First-principles data

We ran r2SCAN on Mg2Sr2Ba3 in R-3m and found that its energy above hull is 70 meV/atom, its cohesive energy is 1.86 eV/atom, its states at Fermi level is 1.08 per eV per atom, its unenhanced Sommerfeld coefficient is 17.78 mJ/(mol K²) and its density is 3.18 g/cm³.